Sr2MnSbO6 (I4/m) by DFT-HSE06 -> HSE06 maximum zone-center phonon frequency without the non-analytical term correction 787 cm-1, HSE06 integrated intensity of the strongest infrared band 2903 km/mol per formula unit, volume-normalised total infrared band strength at the HSE06 level 70.80 km/mol per Å³, HSE06 IR intensity ratio I_max/ΣI 33 %
chalcopyrite AgAlSe2 (I-42d) by DFT-HSE06 -> HSE06 maximum zone-center phonon frequency without the non-analytical term correction 362 cm-1, absolute Raman efficiency of the dominant line in the 150 to 450 cm⁻¹ window at the HSE06 level 731.5 10⁻⁹ per cm and steradian, total Raman scattering efficiency in the 150–450 cm⁻¹ range (HSE06, LO modes excluded) 832.5 10⁻⁹ per cm and steradian, area of the most intense Raman band in the 150–450 cm⁻¹ range as a percentage of the full-spectrum area (HSE06) 56 %, position of the strongest Raman peak between 150 and 450 cm⁻¹ (HSE06) 173 cm-1